DFT results

PBEsol predicts that VMo$_{3}$ (space group P4/mmm, tetragonal) has a density of states N(E) averaged over approximately E$_{F}$ ± 0.2 eV of 0.491 states/eV per atom, a Fermi-surface average of v$_{F}$ of 6.877 10⁵ m/s, a Voigt–Reuss–Hill shear modulus of 113.9 GPa, an aggregate Young's modulus Y (VRH) of 298.5 GPa, an elastic stiffness constant C$_{11}$ of 405.9 GPa and an elastic stiffness constant C$_{12}$ of 223.0 GPa.

HSE06+D3(BJ) predicts that 1T-TaS2 (space group P-3m1) has a density of states N(E) averaged over approximately E$_{F}$ ± 0.2 eV of 0.380 states/eV per atom and a Fermi-surface average of v$_{F}$ of 6.772 10⁵ m/s.

r2SCAN predicts that Sr$_{2}$Zn$_{3}$ (space group Immm, orthorhombic) has a density of states N(E) averaged over approximately E$_{F}$ ± 0.2 eV of 0.531 states/eV per atom, an isotropically averaged Drude plasma energy of 3.887 eV and a directionally averaged resistivity–mean free path product of 19.70 10⁻¹⁶ Ω m².

PBEsol gives YPtAuAg (space group I-4m2) (+1% uniaxial strain along [001]) a density of states N(E) averaged over approximately E$_{F}$ ± 0.2 eV of 0.326 states/eV per atom, a Fermi-surface average of v$_{F}$ of 6.158 10⁵ m/s, an E(ε) − E(0) of 0.617 meV/atom and an applied uniaxial stress (σ > 0 for tension) of 1.229 GPa.

LDA predicts that ZrMoSe$_{3}$Te (space group P3m1, trigonal) has a density of states N(E) averaged over approximately E$_{F}$ ± 0.2 eV of 0.353 states/eV per atom.

AM05 predicts that CoPtSi$_{2}$ (space group Pmn2$_{1}$, orthorhombic) has a density of states N(E) averaged over approximately E$_{F}$ ± 0.2 eV of 0.215 states/eV per atom.

LDA (VWN) gives PdNi$_{2}$Al (space group P4/mmm, tetragonal) a density of states N(E) averaged over approximately E$_{F}$ ± 0.2 eV of 1.092 states/eV per atom, a Fermi-surface average of v$_{F}$ of 2.398 10⁵ m/s, a spin polarisation near the Fermi level of -13.82 % and a maximum site-projected spin moment of 0.147 μ_B.

r2SCAN-L gives Sn$_{4}$CGe$_{3}$ (space group P3m1, trigonal) (remark: doubtful) a density of states N(E) averaged over approximately E$_{F}$ ± 0.2 eV of 0.253 states/eV per atom.

AM05+SOC predicts that Ti$_{4}$FeRh (space group P4/mmm, tetragonal) has a density of states N(E) averaged over approximately E$_{F}$ ± 0.2 eV of 0.868 states/eV per atom.

PBEsol gives CMo$_{2}$ (space group P$\bar{3}$m1, trigonal) (+0.75% isotropic strain within the (10$\bar{1}$0) plane) a density of states N(E) averaged over approximately E$_{F}$ ± 0.2 eV of 0.483 states/eV per atom, a Fermi-surface average of v$_{F}$ of 6.283 10⁵ m/s, an E(ε) − E(0) of 2.360 meV/atom and an average in-plane stress (tensile positive) of 4.163 GPa.

r2SCAN predicts that Sc$_{4}$AgZn(110) (space group P4/mmm, tetragonal) (4.6 Å thick layer) has a density of states N(E) averaged over approximately E$_{F}$ ± 0.2 eV of 1.026 states/eV per atom.

BEEF-vdW predicts that Ca4GeAs (space group P4/mmm) has a density of states N(E) averaged over approximately E$_{F}$ ± 0.2 eV of 0.462 states/eV per atom.

r2SCAN+D3(BJ) predicts that Pt$_{3}$SSe$_{5}$ (space group P3m1, trigonal) has a density of states N(E) averaged over approximately E$_{F}$ ± 0.2 eV of 0.095 states/eV per atom.

r2SCAN predicts that La$_{2}$RhPt$_{3}$Sn$_{4}$ (space group P$\bar{4}$m2, tetragonal) (at 6 GPa) has a density of states N(E) averaged over approximately E$_{F}$ ± 0.2 eV of 0.556 states/eV per atom.

r2SCAN predicts that ordered Sn$_{0.3}$Si$_{0.7}$ (space group I$\bar{4}$m2, tetragonal) (at 0.5 GPa) has a density of states N(E) averaged over approximately E$_{F}$ ± 0.2 eV of 0.116 states/eV per atom.

HSE06 predicts that Mo$_{2}$GaC MAX phase (uniaxial strain ∥ [0001]: -2.4%) has a density of states N(E) averaged over approximately E$_{F}$ ± 0.2 eV of 0.418 states/eV per atom.

LDA (VWN) predicts that Ni3PtN (space group Pm-3m) has a density of states N(E) averaged over approximately E$_{F}$ ± 0.2 eV of 1.446 states/eV per atom.

r2SCAN predicts that B11 TiAg has a density of states N(E) averaged over approximately E$_{F}$ ± 0.2 eV of 0.404 states/eV per atom.

r2SCAN gives YNi2Ga (space group P63/mmc) (-3% biaxial strain in the (0001) plane) a density of states N(E) averaged over approximately E$_{F}$ ± 0.2 eV of 0.581 states/eV per atom, an E(ε) − E(0) of 26.00 meV/atom and an average in-plane stress (tensile positive) of -8.316 GPa.

AM05 gives a (001) film of Y2CoAl4Ge2 (about 10 Å thick (on the ordered crystal's own axes)) (remark: doubtful) a density of states N(E) averaged over approximately E$_{F}$ ± 0.2 eV of 0.612 states/eV per atom.

LAK gives Rb3OsS4 (space group I4/mmm) a density of states N(E) averaged over approximately E$_{F}$ ± 0.2 eV of 0.599 states/eV per atom, a spin polarisation near the Fermi level of 35.17 % and a maximum site-projected spin moment of 1.195 μ_B.

WC predicts that L12 TiPd$_{3}$ (uniaxial ε_[111] = +3%, ε$_{⊥}$ = 0) (remark: doubtful: the average over energy may be far from the value at the Fermi level itself, and can even change the other way) has a density of states N(E) averaged over approximately E$_{F}$ ± 0.2 eV of 0.647 states/eV per atom and a Fermi-surface average of v$_{F}$ of 1.930 10⁵ m/s.

WC predicts that TaFe$_{2}$ (space group Fd$\bar{3}$m, cubic) has a density of states N(E) averaged over approximately E$_{F}$ ± 0.2 eV of 1.232 states/eV per atom, a spin polarisation near the Fermi level of -33.25 % and a maximum site-projected spin moment of 1.536 μ_B.

PBEsol gives Tl2WBr6 (space group Fm-3m, #225) a density of states N(E) averaged over approximately E$_{F}$ ± 0.2 eV of 0.986 states/eV per atom.